Calculated properties

At the r2SCAN level, Mg8NiRh2 (No. 12) shows a lightness (L*) of 79, a CIE a* of 1, a colour coordinate b* of -1 and a chroma in the CIE L*a*b* colour space of 1.
At the r2SCAN level, Ca3AuO (No. 221) shows a shear modulus of 33.1 GPa, a modulus of elasticity of 84.2 GPa, a Poisson's ratio of 0.27, a theoretical density of 5.19 g/cm^3, an incompressibility K of 61.8 GPa and a universal anisotropic index of 0.16.
At the r2SCAN level, KLiTiO3 (No. 63) shows a shortest Ti–O bond length of 1.75 angstrom, a shortest Li–O bond length of 2.02 angstrom and a shortest K–O bond length of 2.73 angstrom.
At the r2SCAN+rVV10 level, the MgHg2CdTe4 (1 0 2) surface (No. 121) (MgHg2CdTe4-terminated, with MgHg2CdTe4 beneath) shows an isotropic part of the surface stress tensor (positive for tension) of 0.3 N/m.
According to r2SCAN, the VIr2Al8 (1 2 1) surface (No. 71) has an electron work function of 4.00 eV.
According to r2SCAN + SOC, C18H22CuN4O6 (P-1) has a Cu orbital moment for magnetization along [0.03 −0.20 1] of 0.019 μB and a Cu orbital moment for magnetization along [0.67 1 −0.26] of 0.023 μB.
According to r2SCAN, HfZr5Ru4 (No. 123) has a Hf-site V_zz of 15.6 ×10²¹ V/m², a η_Q(Hf) of 0.00, an absolute value of eQV_zz/h at the hafnium nucleus of 1275 MHz and a highest Hf NQR frequency of 273 MHz.
At the EAM (force field) level, TiMo2 (No. 227) (remark: without LO-TO splitting) shows a highest Γ-point phonon frequency of 322 1/cm.
At the HSE06 level, Y2CuZnBi2O2 (No. 115) shows a calculated energy gap of 0.00 eV.
At the r2SCAN level, La3Ir7Ge2 (No. 166) shows a lightness (L*) of 83, a CIE a* of 0.00, a colour coordinate b* of 7 and a chroma in the CIE L*a*b* colour space of 7.
At the r2SCAN level, Ca8H2As4O (No. 139) shows a H-site V_zz of -0.024 ×10²¹ V/m², a η_Q(H) of 0.00, an absolute value of eQV_zz/h at the hydrogen nucleus of 0.0017 MHz, a highest H NQR frequency of 0.0013 MHz, an O-site V_zz of 4.42 ×10²¹ V/m² and a η_Q(O) of 0.00.
At the r2SCAN level, Ca2InRuO6 (No. 14) shows a m_h* (2° from c*) of 2.1 mₑ, a m_h* (∥ b) of 2.8 mₑ and a m* of holes at 2° from the a-axis of 3.4 mₑ.